1. In2AlN3 [P3m1]: AM05 effective mass of electrons 0.07 m_e
2. InGaP2 [P4/mmm]: PBEsol DOS near EF (about ±0.2 eV) 0.545 states/eV per atom
3. LiAg3Br4 [Pm-3m]: PBEsol effective mass of electrons 0.20 m_e
4. TaOTe [Pmn2_1]: PBEsol ΔHf -1.25 eV per atom
5. Li11Si6As5Te22 [C2]: HSE06 calculated VBM–CBM gap 1.08 eV
6. Co2PtBe2 [I4/mmm]: r2SCAN (remark: the magnetic order is undecided) min(E_non-FM) − EFM 3 meV per magnetic atom
7. ordered Ga0.5Al0.5P [R3m]: PBEsol D_calc 3.246 g/cm^3, mean NN distance 2.361 angstrom, length of lattice vector a 3.857 angstrom, c-axis lattice parameter 18.90 angstrom, mean bond length at the Ga site for 4-fold coordination 2.361 angstrom
8. demicheleite-(I) (BiSI) [Pnma]: r2SCAN+rVV10 frequency of the lowest-lying optical mode 21 cm⁻¹, frequency of the highest optical mode at the Γ point (LO–TO splitting included) 315 cm⁻¹
9. CsLi2YF6 [Fm-3m]: HSE06 calculated min. direct gap 5.31 eV, D_calc 4.89 g/cm^3, decomposition energy (negative if stable) 459 meV/atom
10. InAl2N3 [I-4m2], (001)-plane biaxial strain: -3%: PBEsol length of lattice vector a 3.137 angstrom, c-axis lattice parameter 14.23 angstrom, D_calc 5.001 g/cm^3, mean NN distance 1.930 angstrom, shortest N–X distance (X in the first shell) 1.889 angstrom, longest N–neighbour distance in the first coordination sphere 2.119 angstrom
11. NiBeSi3 [P3m1]: r2SCAN D_calc 3.29 g/cm^3, decomposition energy (negative if stable) 234 meV/atom, cohesive energy 4.50 eV per atom, DOS(EF) 0.31 per eV per atom
12. TiSiC2 [R3m]: PBEsol lowest q = 0 optical phonon frequency ν_opt (minus sign if imaginary) 164.2 cm⁻¹
13. HgMnSnSe4 [P222]: r2SCAN magnetic moment 0.00 μ_B/atom
14. TiCo2Si3 [P6/mmm]: r2SCAN D_calc 5.63 g/cm^3, decomposition energy (negative if stable) 240 meV/atom, cohesive energy 5.06 eV per atom, DOS(EF) 0.54 per eV per atom
15. TiTa6W [R3m]: r2SCAN+rVV10 calculated VBM–CBM gap 0.00 eV
16. CdTe, ε_biax = +3% in the (001) plane, all other strains zero: PBEsol total energy per atom referenced to zero strain 14.64 meV/atom, average in-plane normal stress (+ tensile, − compressive) 2.317 GPa